Calculated properties

r2SCAN+U gives indium chromium oxide (In2Cr3O8) (No. 12) a ρλ along the worst axis of 210 ×10⁻¹⁶ Ω m².